crystal & space group & system & method & volume [A^3/atom] \\
\hline
MgGeAs2 & I-42d & - & LDA & 24 \\
Ti4 Zn1 & I4/mmm, no. 139 & under biaxial strain of -1.2% in the (100) plane & HSE06 & 16 \\
Cd4 Hg3 Mg1 Te8 & P3m1, no. 156 & - & N12 & 35 \\
Cs2 Li2 Se1 Te1 & P4mm, no. 99 & - & PBEsol+D3(BJ) & 29 \\
ZrNb2C2 & C2/c & - & r2SCAN & 14 \\
In1 O1 Sr3 & Pm-3m, no. 221 & under biaxial strain of +2% in the (001) plane & r2SCAN & 28 \\
β-NaN3 & - & - & rMS-RPBEl & 16 \\
Ga1 N5 Si1 Ti2 & C2/c, no. 15 & - & r2SCAN & 11 \\